DFT results

HSE gives ZnCe$_{3}$S$_{6}$ (Cmc2$_{1}$, No. 36) a computed bandgap energy of 1.34 eV.